a-Ti0.62Ba0.19Si0.12Bi0.07O1.775 by r2SCAN+rVV10 (remark: a learned potential made the glass; this method failed its lab check; its conductivities tend to be low) → 600 K thermal conductivity by the Allen-Feldman (AF) method 0.918 W/(m·K)
a-In0.59Al0.32Zn0.09O1.455 by r2SCAN+rVV10 (remark: a learned potential made the glass; this method failed its lab check; its conductivities tend to be low) → 600 K thermal conductivity by the Allen-Feldman (AF) method 0.886 W/(m·K)
a-Ge47Se26Te27 by r2SCAN+rVV10 (remark: a learned potential made the glass; this method failed its lab check; its conductivities tend to be low) → 100 K thermal conductivity by the Allen-Feldman (AF) method 0.157 W/(m·K), 150 K thermal conductivity by the Allen-Feldman (AF) method 0.166 W/(m·K), 200 K thermal conductivity by the Allen-Feldman (AF) method 0.170 W/(m·K), 250 K thermal conductivity by the Allen-Feldman (AF) method 0.171 W/(m·K), 400 K thermal conductivity by the Allen-Feldman (AF) method 0.173 W/(m·K), 500 K thermal conductivity by the Allen-Feldman (AF) method 0.174 W/(m·K)
a-Ge29Sb38Se33 by r2SCAN+rVV10 (remark: a learned potential made the glass; this method failed its lab check; its conductivities tend to be low) → 600 K thermal conductivity by the Allen-Feldman (AF) method 0.167 W/(m·K)